Simulation summary

Ir₂Si (Fm3̄m, cubic) was studied in r2SCAN, where its unit cell volume equals 176.5 Å³ and its number of atoms in the cell equals 12.
Within PBEsol, Hf3Ta3GeSi2 (P-62m) is found to have a unit cell volume (9 atoms) of 156.7 Å³.
PaSr₂Tl₃Te₆ (C2/m, monoclinic) was studied in r2SCAN+rVV10, where its volume of the conventional unit cell equals 881.8 Å³ and its number of atoms in the cell equals 24.
Rh4Cu (I4/mmm) was studied in MACE-MPA-0 (machine-learned potential), where its unit cell volume equals 137.4 Å³, its number of formula units Z equals 2 and its volume per atom equals 13.74 Å³.
bismuth oxysulfide (Bi₂O₂S) (Pnnm, orthorhombic) was studied in r2SCAN+D4, where its unit cell volume (10 atoms) equals 177.3 Å³.
Within PET-OMat-S (machine-learned potential), In₃Pt₇ (C2/m, monoclinic) is found to have a unit cell volume (20 atoms) of 338.4 Å³.
Within r2SCAN, Al₂ScYO₆ (Pmn2₁, orthorhombic) is found to have a unit cell volume of 195.3 Å³, a number of atoms in the cell of 20 and a volume per atom of 9.764 Å³.
Within PBE+D3(BJ), GaInTe₂ (P6̄m2, hexagonal) is found to have a cell volume of 260.0 Å³ and a number of formula units Z of 2.
CuNbS2 (Pnma) was studied in r2SCAN, where its cell volume (Z = 4) equals 265.6 Å³.
Within r2SCAN, La2AgSi3 (P-6m2) is found to have a cell volume V of 136.8 Å³ and a number of atoms in the cell of 6.
Within MACE-MPA-0 (machine-learned potential), Ni₃PtCoFeV₂ (Imm2, orthorhombic) is found to have a conventional cell volume of 195.2 Å³ and a number of formula units Z of 2.
zircon-type yttrium arsenate was studied in PBEsol, where its volume of the conventional unit cell (Z = 4) equals 314.3 Å³.